Computed values

SnGe (I-4m2, no. 119) / GFN1-xTB (tight binding) / conventional cell volume: 79.97 Å³ / number of atoms in the cell: 4
Pb2SeTe (Pmmn, no. 59) / DFT (LDA) / conventional cell volume: 244.8 Å³ / number of atoms in the cell: 8 / volume per atom: 30.60 Å³
ZnSrBa2 (P4mm, no. 99) / vdW-DF3-opt2 / conventional cell volume (Z = 1): 172.2 Å³
Au2Ta (P6/mmm, no. 191) / DFT-r2SCAN / conventional cell volume: 51.33 Å³ / number of formula units Z: 1
alpha-InCuSe2 / DFT (LDA) / conventional cell volume: 383.4 Å³ / number of atoms in the cell: 16
ZrSO (Pnma, no. 62) / r2SCAN+D3(BJ) / conventional cell volume (Z = 4): 195.7 Å³
beta-Cu2HgI4 (I-42m) / PET-MAD-S 1.6+D3(BJ) (machine-learned potential) / conventional cell volume: 447.7 Å³ / number of atoms in the cell: 14 / volume per atom: 31.98 Å³
Li2K2SSe (P4mm, no. 99) / BLYP / conventional cell volume: 146.8 Å³ / number of atoms in the cell: 6 / volume per atom: 24.47 Å³